DFT results

* In2Ni4ScZr [P-6m2, No. 187]: r2SCAN bulk modulus 135 GPa
* I4In2Sr [C2/m, No. 12]: r2SCAN-L calculated min. direct gap 2.810 eV
* BaMg2Sb2 [P-3m1, No. 164], evaluated at temperature T = 300 K: r2SCAN+rVV10 single-grain lattice thermal conductivity κl (a axis, 100 nm grain) 4.8 W/m·K, κL ∥ b (within one 100 nm grain) 4.8 W/m·K, intragranular κ_lat along the c axis (grain size 100 nm) 4.5 W/m·K
* CeRb2Te4U [P2/m, No. 10]: r2SCAN+rVV10 cohesive energy of the solid 4.20 eV/atom, calculated density 5.58 g/cc
* L11 AgPd [R-3m, No. 166]: r2SCAN calculated density 11.15 g/cc, energy above the lowest-energy combination of other phases -8 meV/atom, cohesive energy of the solid 3.56 eV/atom, total density of states (TDOS) at EF 0.48 per eV per atom
* In2MnZnF6 [Fm-3m], +2% biaxial strain in the (110) plane, other dimensions held: r2SCAN magnetic moment per atom 0.50 Bohr magnetons per atom
* CdCl6KSb [P312, No. 149], -2% isotropic strain within the (0001) plane: optPBE-vdW (remark: without LO-TO splitting) highest-frequency Γ mode without LO–TO splitting 244 1/cm
* NiRu5 [P4/mmm, No. 123], keeping the Fe5Ni lattice: optB88-vdW density of electronic states g(E) within roughly 0.2 eV on either side of the Fermi level 1.002 states/eV per atom
* AgAuSn4 [I-4m2, No. 119]: r2SCAN unscreened free-carrier plasma energy ħω_p 7.37 eV, lowest-energy plasmon 12.93 eV, LSPR quality factor −ε′/ε″ (λ = 633 nm) 1.7, total solar absorptance of an opaque surface 15 %, light transmittance τv of a 10 nm layer 16 %, hyperbolic window width 0.00 eV
* glassy O60Zn20Sn20, Cl atom occupying an O site: HSE06 (remark: this method failed its lab check; a learned potential made the glass; only 3 of 6 sites gave a value; often metastable; the carrier often lies away from the defect) site-to-site spread (1σ) of the (+1/0) transition level above the valence band maximum 0.02 eV
* DyMnO3 [Pnma, No. 62], evaluated at temperature T = 300 K: r2SCAN+U a-axis phonon thermal conductivity κph 5.0 W/m·K, κL,b 6.4 W/m·K, phonon thermal conductivity parallel to c 5.5 W/m·K
* S2Sc3 [R-3c, No. 167]: r2SCAN light transmittance τv of a 10 nm layer 40 %, hyperbolic window width 0.00 eV, mean imaginary part of the interband dielectric function from 800 to 2500 nm 24
* LaMgPt [Pnma]: r2SCAN 5d-projected local density of states at the Fermi level per eV per lanthanum atom 1.04, 4f-projected local density of states at the Fermi level per eV per lanthanum atom 0.11, 5d-projected local density of states at the Fermi level per eV per platinum atom 0.13
* H4SnNI3 [R3], on the lattice of H4SnNBr3: r2SCAN lowest Γ-point phonon frequency excluding acoustic modes (imaginary reported as negative) 33.52 1/cm
* CoMg2Sc [P4mm, No. 99]: r2SCAN intensity reflection coefficient at 450 nm 54 %, intensity reflection coefficient at 550 nm 52 %, intensity reflection coefficient at 633 nm 50 %, intensity reflection coefficient at 650 nm 51 %
* MnPd3Ga [C2/c]: r2SCAN ħω_p 4.10 eV, Fermi velocity vF (rms) 5.28 ×10⁵ m/s, figure of merit ρ0λ 16.4 ×10⁻¹⁶ Ω m², minimum unscreened plasma frequency 3.50 eV, ħω_p (max) 4.50 eV, ρ0λ along the best axis 13.9 ×10⁻¹⁶ Ω m²
* Al3Cu2Sr [P6/mmm, No. 191], keeping the SrAg2Al3 lattice: optB88-vdW calculated bandgap 0.00 eV
* MgS4Zn3 [Pm, No. 6]: r2SCAN+SOC VB split-off energy 0.060 eV, spin-orbit-induced spin splitting in the valence band 0.00 meV, conduction-electron spin splitting 0.00 meV
* amorphous Fe72B19Ti9: r2SCAN (remark: a learned potential made the glass) mass density (ρ) 7.020 g/cc, average number of nearest neighbors per atom 12.215, average bond distance 2.505 Å, formation energy E_f -0.022 eV/atom
* amorphous Ti92Hf8 oxide: r2SCAN+rVV10 (remark: a learned potential made the glass; this method failed its lab check; its conductivities tend to be low) Allen–Feldman thermal conductivity κAF at T = 100 K 0.507 W/m·K, Allen–Feldman thermal conductivity κAF at T = 150 K 0.754 W/m·K, Allen–Feldman thermal conductivity κAF at T = 200 K 0.937 W/m·K, Allen–Feldman thermal conductivity κAF at T = 250 K 1.07 W/m·K, Allen–Feldman thermal conductivity κAF at T = 400 K 1.28 W/m·K, Allen–Feldman thermal conductivity κAF at T = 500 K 1.35 W/m·K
* HgMg2Se3 [Cc, No. 9]: r2SCAN+rVV10 energy separation ΔE to the next valence band 0.01 eV
* Cu2GeS2Se2Zn [Pmn2_1, No. 31]: r2SCAN+SOC (remark: The undoped crystal's own electrons and holes change the coefficient by 10 μV/K or more up to 10¹⁸ per cm³ at 600 K and up to 10¹⁹ at 900 K, and the second set's often at heavier doping and lower temperature too. Those values, of which some even have their sign reversed, hang on the gap, and on giving electrons and holes the same relaxation time. r2SCAN usually makes a gap too narrow. HSE06 gives these bands a gap of 1.45 eV) intrinsic Seebeck coefficient at 600 K with DOS scattering -521 μV/K, intrinsic Seebeck coefficient at 900 K with DOS scattering -346 μV/K
* orthorhombic MoO3 (100)/tetragonal InGaP2 (100) [zincblende (110)]: r2SCAN+rVV10 with HSE06 band edges valence band offset of MoO3 with respect to InGaP2 -2.95 eV, conduction band offset of MoO3 with respect to InGaP2 -1.53 eV
* Br4ClNbRb2Se [I4mm, No. 107]: r2SCAN+D3(BJ)-ATM cell volume per atom 31.5 Å³/atom
* tetragonal ZnSiAs2 (110)/tetragonal Si3Ge (112) [diamond structure (110)]: r2SCAN+rVV10 with HSE06 band edges (remark: not checked against measurements) valence band offset of ZnSiAs2 with respect to Si3Ge -0.33 eV, conduction band offset of ZnSiAs2 with respect to Si3Ge 0.54 eV
* Na2OS2Ti [P2_1/c, No. 14]: r2SCAN second-order elastic constant C11 44.4 GPa, second-order elastic constant C12 18.8 GPa, second-order elastic constant C13 21.0 GPa, second-order elastic constant C22 56.5 GPa, second-order elastic constant C23 21.1 GPa, second-order elastic constant C33 71.3 GPa
* Au2PPd8 [Immm, No. 71]: r2SCAN palladium 4d occupation number per atom 9.3, band center ε_4d − EF of occupied Pd states -2.50 eV, gold 5d occupation number per atom 9.7, band center ε_5d − EF of occupied Au states -4.00 eV, phosphorus 3p occupation number per atom 3.2, band center ε_3p − EF of occupied P states -5.70 eV
* GeNi2Si [P4/nmm, No. 129], +3% isotropic strain within the (001) plane: PBEsol density of electronic states g(E) within roughly 0.2 eV on either side of the Fermi level 0.325 states/eV per atom, average in-plane stress (σxx + σyy)/2 (tensile > 0) 7.033 GPa
* cubic KMnF3 (100) on a cubic RbMnF3 (100) substrate: r2SCAN+rVV10 W_sep 1.16 J m-2, smallest cross-interface atomic separation 2.05 Å, potential step due to the interface dipole -0.502 eV
* CaY2Sn2 [P4/mbm]: r2SCAN (remark: metallic, and in good metals electrons carry most of the heat) Pugh's ductility index (B/G) 1.47, longitudinal speed of sound 4.61 km/s, shear wave velocity 2.76 km/s, average sound velocity 3.05 km/s, θ_Debye 296 K, κph,min 0.60 W/m·K
* HfZrMnRu [P4mm]: r2SCAN interband imaginary permittivity ε″ at 0.5 eV 40, interband imaginary permittivity ε″ at 0.75 eV 38, interband imaginary permittivity ε″ at 1 eV 28, interband imaginary permittivity ε″ at 1.25 eV 26, interband imaginary permittivity ε″ at 1.5 eV 20, interband imaginary permittivity ε″ at 2 eV 18
* Ba3Al2F12 [Pnnm], F vacancy, site 4g at 0.04 0.86 0: r2SCAN with HSE06 band edges no-phonon line energy for hole trapping by the defect in charge state 0 7.13 eV, relaxation energy E_rel (hole capture, initial charge 0) 1.37 eV, average phonon energy for hole capture in charge state 0 32 meV, lower bound on the HR factor for hole capture at charge 0 42.2, classical activation energy for non-radiative capture of a hole by the defect with charge 0 6.05 eV, luminescence peak if a centre of charge 0 captures a hole radiatively 5.76 eV